DFT results

formula & space group & case & method & remark & result \\
\hline
titanium trichloride & C2/c, monoclinic & - & r2SCAN+U+rVV10 & - & Weiss constant θ -9.4 K \\
TiV2Sb & P42/mmc & - & DFT (r2SCAN) & - & normalized volume derivative of the magnetic moment, (V/M)(dM/dV) 4.52; modulus of hydrostatic compression 112 GPa \\
Y3TiNi8 & R3m & - & DFT (r2SCAN) & - & imaginary part of the dielectric constant due to interband transitions at 3 eV 14; imaginary part of the dielectric constant due to interband transitions at 5 eV 7.0 \\
CaLa2FeO6 (calcium lanthanum iron oxide) & P-1, triclinic & - & r2SCAN+U & - & critical temperature for antiferromagnetic order 3.7 K; magnetic transition temperature from mean-field theory (MFT) 5.3 K; Weiss constant θ -3.7 K; width of the magnon spectrum 1.7 meV; maximum spin wave speed c_max 0.86 km s⁻¹; minimum spin-wave velocity 0.26 km s⁻¹ \\
Mn3AlC & Pm-3m & - & DFT (r2SCAN) & - & normalized volume derivative of the magnetic moment, (V/M)(dM/dV) 1.02; modulus of hydrostatic compression 116 GPa \\
R-3m Bi2Te3(0001) on P-3m1 SrZn2As2(0001) & - & - & r2SCAN+rVV10 & - & work of interfacial separation 0.46 J m-2; shortest interatomic distance across the interface 2.87 angstrom \\
monoclinic hafnia & P21/c, monoclinic & C substituting for O next to N substituting for O & hybrid DFT (HSE06) & the host may rearrange around C_O–N_O(+5); a level of C_O–N_O may be missing & magnetic moment (q = +5) 0 Bohr magnetons \\
I41md NbP(001) on P3221 SiO2(01-11) & - & - & r2SCAN+rVV10 with HSE06 band edges & this method failed a lab check: a barrier's change between two metals on one substrate & Schottky barrier Φ_n 2.53 eV; Schottky barrier Φ_p 5.34 eV \\